DFT results

Q: What does r²SCAN give for rhombohedral SrCaO<sub>2</sub>(10-17) in R-3m (terminated by a half-occupied layer of Sr over O)?
A: The occupied surface-state energy referenced to the valence band top is 0.11 eV, the energy of the lowest unoccupied surface state below the CBM is 1.29 eV and the mean of the two principal surface stresses (tension positive) is 0.8 N/m.

Q: What does r2SCAN+rVV10 give for tetragonal C<sub>4</sub>H<sub>6</sub>HgN<sub>8</sub>(001) in I4<sub>1</sub>/a (terminated by a half-occupied layer of Hg over N, 2 N (out of N<sub>2</sub>H), CN, H (out of N<sub>2</sub>H), H, H, C, a half-occupied layer of Hg and N)?
A: The occupied surface-state energy referenced to the valence band top is 0.57 eV and the mean of the two principal surface stresses (tension positive) is -0.2 N/m.